Computed values

[HSE] cristobalite-type germanium dioxide in P4_12_12, #92, aluminum substitutional on germanium (remark: further charges may be stable): E(0/1−) - E_VBM = 1.50 eV, E_CBM - E(0/1−) = 3.94 eV
[r2SCAN+D3(BJ)] LuZnPTe in R-3m, #166: computed band gap = 0.2 eV
[r²SCAN] lead scandium antimonate in C2/c, #15: mass density = 8.42 g/cm3, E_hull (compound itself excluded from the hull) = 22 meV atom⁻¹, cohesive energy of the solid = 4.98 eV/atom
[r²SCAN] CrNb3S6 in P6_322, #182, (0001)-oriented surface: work function φ = 4.2 eV
[HSE] PbCu(SO4)(OH)2 in P2_1/m, #11: highest Cu on-site moment magnitude within atom-centered spheres = 0.75 Bohr magnetons; vs measured: PbCu(SO4)(OH)2 (phase not stated): ordered moment 0.5 μB (single crystal, for Cu, 1.7 K, approximate; incommensurate helical structure, neutron diffraction)
[GGA-PBEsol] MnPd2 in Pnma, #62: enthalpy of formation = -0.2 eV/atom
[r²SCAN] copper niobate in C2, #5: electron effective mass at 3° from the normal to the ab plane = 4.3 m₀, electron effective mass m_e* at 3° from a = 18 m₀, electron effective mass along b = 38 m₀
[r²SCAN] BaPt2B2 in I4/mmm, #139: mass density = 10.27 g/cm3, mean nearest-neighbor separation = 2.423 Å, cell parameter a = 3.819 Å, unit-cell edge length c = 12.18 Å, ⟨d⟩ from the Pt site to its 4 NNs = 2.195 Å
[r²SCAN] Ni3Pt4Sb in I4/mmm: volume-normalized absorption cross section of a small nanosphere in water (400–700 nm) = 13 μm²/μm³, volume-normalized absorption cross section of a small nanosphere in water (700–1350 nm) = 4.0 μm²/μm³
[MACE-MPA-0 (machine-learned potential)] TlCdInI3Br3 in P1: isotropic shear modulus μ (Hill approximation) = 5.03 GPa, polycrystalline Young's modulus (Hill) = 13.43 GPa, highest Γ-point phonon frequency of the simulation cell = 158.3 cm^-1, TlCdInBr6–TlCdInI6 mixing energy (P312 endmembers as reference) = -4.213 meV atom⁻¹, Poisson's ratio ν_H in the Hill approximation = 0.336, longitudinal acoustic velocity (polycrystalline average) = 2.058 km/s
[r2SCAN+rVV10] α-Co2Si(101)/cubic LaMg2(110): work per unit area to separate the interface into two free surfaces = 3.24 J/m2, minimum interfacial distance = 2.24 Å, contact potential difference V_CPD = 1.75 eV
[vdW-DF-cx] BaCuSn2 in Cmcm, #63: computed band gap = 0.0 eV